We ran r2SCAN+rVV10 with HSE06 band edges on the v_Y defect in SrYAuSe3 (Pnma) (at the allowed chemical potentials that minimize its formation energy) and found that its ΔE_f(q = -3) with the Fermi energy at the VBM is 2.90 eV. When the Mn_Zr defect in ZrP2O7 (zirconium diphosphate) (Pnnm) (at the allowed chemical potentials that minimize its formation energy) is calculated with r2SCAN with HSE06 band edges (remark: further charges may be stable; The perfect crystal gains by a distortion that a defect or a carrier set off in another calculation, so it is probably unstable at 0 K, and these numbers are for the undistorted form), the ΔE_f(q = +3) with the Fermi energy at the VBM is 2.16 eV, the ΔE_f(q = +1) with the Fermi energy at the VBM is 1.64 eV, the ΔE_f(q = 0) with the Fermi energy at the VBM is 1.55 eV, the ΔE_f(q = -1) with the Fermi energy at the VBM is 3.84 eV and the ΔE_f(q = -2) with the Fermi energy at the VBM is 7.34 eV. We ran r2SCAN+rVV10 with HSE06 band edges on the v_Cs defect in CsOH·3H2O (P2_1/c) (at the allowed chemical potentials that minimize its formation energy) (remark: further charges may be stable) and found that its ΔE_f(q = 0) with the Fermi energy at the VBM is 1.64 eV and its ΔE_f(q = -1) with the Fermi energy at the VBM is 4.04 eV. When the Cd_Cs defect in Cs2CdSn3Se8 (P2_12_12_1) (at (0.24, 0.18, 0.16) on Wyckoff site 4a, growth optimized to form this defect) is calculated with r2SCAN+rVV10 with HSE06 band edges, the ΔE_f(q = +1) with the Fermi energy at the VBM is 0.32 eV and the ΔE_f(q = -1) with the Fermi energy at the VBM is 3.72 eV. We ran r2SCAN with HSE06 band edges on Ga on Al's site in Zn3GaAlSe6 (R3) (in the growth that favours it most) and found that its ΔE_f(q = +1) with the Fermi energy at the VBM is -0.07 eV, its ΔE_f(q = 0) with the Fermi energy at the VBM is 0.01 eV, its ΔE_f(q = -1) with the Fermi energy at the VBM is 2.97 eV and its ΔE_f(q = -2) with the Fermi energy at the VBM is 5.96 eV. We ran r2SCAN with HSE06 band edges on the v_Pt defect in Ba4PtTi2O10 (Cmce) (at the allowed chemical potentials that minimize its formation energy) (remark: further charges may be stable) and found that its ΔE_f(q = +2) with the Fermi energy at the VBM is 3.33 eV, its ΔE_f(q = +1) with the Fermi energy at the VBM is 3.98 eV, its ΔE_f(q = 0) with the Fermi energy at the VBM is 4.50 eV, its ΔE_f(q = -2) with the Fermi energy at the VBM is 6.38 eV, its ΔE_f(q = -3) with the Fermi energy at the VBM is 7.21 eV and its ΔE_f(q = -4) with the Fermi energy at the VBM is 8.23 eV. When the Li_Mg defect in MgAu2F8 (P2_1/c) (at the allowed chemical potentials that minimize its formation energy) is calculated with r2SCAN with HSE06 band edges (remark: further charges may be stable), the ΔE_f(q = -1) with the Fermi energy at the VBM is 2.58 eV. We ran r2SCAN with HSE06 band edges on the F_O defect in KCa4(BO3)3 (Ama2) (4b position, fractional coordinates 0.25, 0.03, 0.59, optimal growth conditions for forming the defect) and found that its ΔE_f(q = +1) with the Fermi energy at the VBM is -2.77 eV, its ΔE_f(q = 0) with the Fermi energy at the VBM is 2.57 eV and its ΔE_f(q = -1) with the Fermi energy at the VBM is 7.36 eV. When the In_Sn defect in Heusler Ru2TiSn (Fm-3m) (at the allowed chemical potentials that minimize its formation energy) is calculated with r2SCAN with HSE06 band edges (remark: Its formation energy is below zero at every Fermi level, so either the crystal takes up this defect in bulk, or a competing phase that would limit it isn't listed), the ΔE_f(q = 0) with the Fermi energy at the VBM is -0.39 eV and the ΔE_f(q = -1) with the Fermi energy at the VBM is -0.39 eV. We ran r2SCAN with HSE06 band edges on Ti on Mg's site in MgTi2O2(PO4)2 (P21/c) (in the growth that favours it most) (remark: further charges may be stable) and found that its ΔE_f(q = +2) with the Fermi energy at the VBM is -6.50 eV and its ΔE_f(q = +1) with the Fermi energy at the VBM is -3.42 eV. When interstitial H in AgInS2 (R-3m) (in the growth that favours it most) is calculated with r2SCAN with HSE06 band edges, the ΔE_f(q = +1) with the Fermi energy at the VBM is 0.62 eV and the ΔE_f(q = 0) with the Fermi energy at the VBM is 1.51 eV. When the O_i defect in AgIn(SO4)2 (C2/m) (at the allowed chemical potentials that minimize its formation energy) is calculated with r2SCAN with HSE06 band edges (remark: further charges may be stable), the ΔE_f(q = 0) with the Fermi energy at the VBM is 3.43 eV, the ΔE_f(q = -1) with the Fermi energy at the VBM is 5.07 eV and the ΔE_f(q = -2) with the Fermi energy at the VBM is 8.47 eV.